First-principles data

GaPN<sub>2</sub> (space group #9) | strained cells' levels (r2SCAN, without spin-orbit coupling) | valence-band deformation potential 2.0 eV
Tm<sub>2</sub>O<sub>2</sub>S (space group #164) | r2SCAN | valence-band deformation potential 4.3 eV
LiSmSe2 (space group P3m1), temperature: 300, carriers: holes, doping: 19 | r2SCAN | valence-band deformation potential 2.5 eV
Ba4Hf3PoO12 (space group I4/m), temperature: 300, carriers: holes, doping: 19 | r2SCAN | valence-band deformation potential 2.8 eV | clamped-ion permittivity ε<sub>∞</sub> used for AMSET transport calculations 4.6 | low-frequency dielectric constant used as input to AMSET 43.1 | effective POP energy 64 meV | longitudinal elastic constant supplied to AMSET 275 GPa